Simulation summary

r²SCAN gives Mn3BiI3 (Pm) (remark: not the ground state; doubtful: it relaxed to a cell whose proportions differ from the given one's by over 8%) a volume of the unit cell of 272.3 Å³, a number of atoms in the cell of 7 and a volume per atom of 38.90 Å³.
r²SCAN+rVV10 predicts that rhombohedral Cs₃NaU₃S₈ (No. 166) has a volume of the unit cell (hexagonal axes) of 1382 Å³, a number of atoms in the cell of 45 and a volume per atom of 30.72 Å³.
r²SCAN gives monoclinic CuZr₂N₂S₂ (No. 10) a volume of the unit cell (14 atoms) of 217.0 Å³.
MACE-MPA-0+D3(BJ) (machine-learned potential) gives tetragonal LaLuAl₂O₆ (No. 123) a volume of the unit cell of 102.5 Å³ and a number of atoms in the cell of 10.
PET-OMat-S (machine-learned potential) predicts that monoclinic Sn₂Si₃CGe₄ (No. 8) has a volume of the unit cell of 433.3 Å³, a number of formula units Z of 2 and a volume per atom of 21.66 Å³.
r²SCAN predicts that monoclinic CaCdBi₄O₁₂ (No. 6) has a volume of the unit cell (18 atoms) of 256.6 Å³ and a volume per atom of 14.25 Å³.
GGA-PBEsol predicts that Na2Sn2O5 (C2/m) has a volume of the unit cell (18 atoms) of 294.2 Å³ and a volume per atom of 16.35 Å³.
r²SCAN gives CrB-type HfAl a volume of the unit cell (Z = 4) of 150.2 Å³.
r²SCAN predicts that monoclinic CsAgAlF₆ (No. 5) has a volume of the unit cell (Z = 2) of 333.3 Å³.
r²SCAN+U predicts that MgVMoO4 (C2221) has a volume of the unit cell (56 atoms) of 636.7 Å³.
GGA-PBEsol predicts that tetragonal Ra₂GeO₄ (No. 139) has a volume of the unit cell of 219.1 Å³, a number of atoms in the cell of 14 and a volume per atom of 15.65 Å³.
PBEsol0 predicts that monoclinic PbHg₃Se₂Te₂ (No. 8) has a volume of the unit cell of 502.5 Å³ and a number of formula units Z of 2.